Simulation summary

Q: What does r2SCAN meta-GGA give for tetragonal Cr1 Cu2 Pd9 (space group P4/mmm, no. 123)?
A: The cell volume per atom is 14.3 Å3/atom.

Task: estimate the r2SCAN meta-GGA result for NaHf2SnB3 (space group P-3m1).
Answer: cell volume per atom 14.9 Å3/atom

Q: What does r2SCAN+rVV10 give for AgAu5Se3 (space group Imma)?
A: The cell volume per atom is 21.2 Å3/atom.

Q: What does r2SCAN meta-GGA give for orthorhombic Ca1 Ir1 Sr2 (space group Pnma, no. 62)?
A: The cell volume per atom is 33.6 Å3/atom.

Q: What does r2SCAN meta-GGA give for monoclinic Ag1 Cu2 Zn2 (space group C2/m, no. 12)?
A: The cell volume per atom is 13.5 Å3/atom.

Q: What does DFT-LDA give for monoclinic As1 Li1 S1 Se1 (space group Pm, no. 6)?
A: The cell volume per atom is 19.0 Å3/atom.

Q: What does r2SCAN meta-GGA give for orthorhombic Cu1 Ge4 K3 (space group Pmmn, no. 59)?
A: The cell volume per atom is 29.2 Å3/atom.

Q: What does HSE06 hybrid DFT give for monoclinic Bi1 S4 Sb1 Sc2 (space group C2, no. 5)?
A: The cell volume per atom is 24.2 Å3/atom.